First-principles data

* AgFeBr4 [P-42c]: r2SCAN+U+rVV10 convex hull distance ΔE$_{hull}$ 40 meV/atom, crystal density 4.27 g/cm^3
* Cs$_{2}$O$_{8}$S$_{2}$Sr [No. 166]: HSE06 crystal density 4.087 g/cm^3, nearest-neighbor distance averaged over all atoms 1.781 angstrom, cell length a 5.708 angstrom, mean bond length between the S site and its 4 nearest neighbours 1.472 angstrom
* Hg5O2F5 [C2/m]: r2SCAN+rVV10 bulk elastic modulus 85 GPa
* Mg$_{2}$S$_{5}$Sn$_{3}$ [No. 166]: PBEsol elastic modulus C$_{33}$ 107.2 GPa, elastic modulus C$_{44}$ 47.61 GPa, Voigt-Reuss-Hill Poisson ratio ν$_{VRH}$ 0.286, polycrystalline longitudinal elastic wave velocity v$_{l}$ 4.948 km/s, polycrystalline transverse sound velocity 2.707 km/s, Debye temperature Θ$_{D}$ from the average sound velocity 324.2 K
* Ba2TiO4 [P21/c], Ba 3d core level, reference: barium, in space group 229: r2SCAN binding energy with respect to the top of the valence band 777.99 eV, core-level ΔE$_{b}$ -2.51 eV, core-level shift excluding final-state screening -4.45 eV, screening contribution to the core-level shift 1.94 eV
* gamma-TiAl [P4/mmm], (001) surface, ending in Ti over Al: r2SCAN WF 4.38 eV
* ordered ZnGa$_{1.75}$Al$_{0.25}$ [No. 164]: r2SCAN ε$_{2}$^inter(0.5 eV) 129, ε$_{2}$^inter(0.75 eV) 77, ε$_{2}$^inter(1 eV) 44, ε$_{2}$^inter(1.25 eV) 29, ε$_{2}$^inter(1.5 eV) 30, ε$_{2}$^inter(2 eV) 31
* geikielite (MgTiO3) [R-3]: r2SCAN separation between the self-trapped electron level and the bottom of the conduction band 1.69 eV, stabilization energy due to electron self-trapping 0.71 eV, electron self-trapping energy at a metal or metalloid site 0.71 eV
* AgMnSe2 [R3m]: r2SCAN average Ag vibrational frequency ω$_{av}$ 63 cm-1, average Mn vibrational frequency ω$_{av}$ 167 cm-1, average Se vibrational frequency ω$_{av}$ 128 cm-1
* BiCuF$_{5}$ [No. 15]: HSE06 clamped-ion dielectric permittivity ε(∞) 2.62, optical refractive index 1.62, birefringence 0.104, below-gap reflectance 0.056, electronic dipole polarizability 9.05 Å³ per formula unit
* MgNb$_{4}$S$_{3}$Sc$_{2}$ [No. 139]: r2SCAN+rVV10 crystal density 5.34 g/cm^3, E$_{coh}$ per atom 5.71 eV/atom, N(E$_{F}$) 0.642 per eV per atom
* Cl$_{3}$CsIn [No. 225]: SevenNet-0 (machine-learned potential) heat of formation -1.55 eV/atom
* ordered Hg$_{0.5}$Zn$_{0.5}$Te [No. 122], electron carriers: r2SCAN + spin-orbit coupling (remark: The undoped crystal's own electrons and holes change the coefficient by 10 μV/K or more up to 10¹⁸ per cm³ at 900 K, and the second set's often at heavier doping and lower temperature too. Those values hang on the gap, and on giving electrons and holes the same relaxation time. r2SCAN usually makes a gap too narrow. HSE06 gives these bands a gap of 0.79 eV) S at carrier concentration 1e+18 cm⁻³ and T = 300 K -124 μV K⁻¹, S at carrier concentration 1e+19 cm⁻³ and T = 300 K -42 μV K⁻¹
* LiSr2PtN2 [Pmmm]: r2SCAN spectral extent of optical hyperbolicity 1.77 eV, average interband ε₂ between 800 and 2500 nm 0.37
* CoNi4Be8 [I-42m]: r2SCAN max. atomic moment 1.40 μB, saturation magnetisation μ_0M_s 0.00 T, magnitude of the spin polarization at the Fermi level 0.00 %, E(lowest non-FM order) − E(FM) -5 meV per magnetic atom
* Cl$_{5}$CoRb$_{2}$ [No. 10]: r2SCAN+U+rVV10 shifted to the HSE06 gap refractive index at 589 nm for light polarized along a 1.78, n (E ∥ c, λ = 589 nm) 2.54, real part of the refractive index for E ∥ b at 589 nm 2.57
* AuFNi [No. 31]: r2SCAN Ni a-axis RMS displacement at 298 K 0.098 angstrom, RMS atomic displacement (Ni, b axis, 298 K) 0.083 angstrom, rms displacement of Ni along c at 298 K 0.097 angstrom, Au a-axis RMS displacement at 298 K 0.087 angstrom, RMS atomic displacement (Au, b axis, 298 K) 0.099 angstrom, rms displacement of Au along c at 298 K 0.093 angstrom
* AsGaMg$_{2}$ [No. 166]: r2SCAN heat of formation -0.46 eV/atom
* As$_{2}$HgSn [No. 122]: HSE06 computed band gap including spin-orbit coupling 0.00 eV
* SrAuO2 [Cmmm]: revTPSS (remark: doubtful: it includes the strain energy of another functional's geometry) heat of formation -1.42 eV/atom
* Mo$_{2}$Pd$_{6}$Pt [No. 12]: r2SCAN ε$_{2}$^inter(0.5 eV) 124, ε$_{2}$^inter(0.75 eV) 85, ε$_{2}$^inter(1 eV) 63, ε$_{2}$^inter(1.25 eV) 51, ε$_{2}$^inter(1.5 eV) 43, ε$_{2}$^inter(2 eV) 40
* KLiRhF6 [P312]: HSE06 computed E$_{g}$ 2.27 eV
* C$_{7}$H$_{12}$ClNO$_{3}$S [No. 2]: r2SCAN+rVV10 shifted to the HSE06 gap zero-frequency electronic refractive index 1.73, clamped-ion dielectric permittivity ε(∞) 3.01, refractive index at 589 nm 1.78, zero-frequency electronic birefringence Δn(0) 0.284, birefringence value (Δn) at λ = 589 nm 0.328, Abbe number (ν$_{d}$) 22
* KLaNaNbO$_{5}$ [No. 129]: r2SCAN B/G 2.08, v$_{l}$ 5.39 km/s, transverse sound velocity 2.92 km/s, Debye-averaged speed of sound 3.25 km/s, characteristic Debye temperature Θ 389 K, κ$_{L}$,min 1.0 W/(m·K)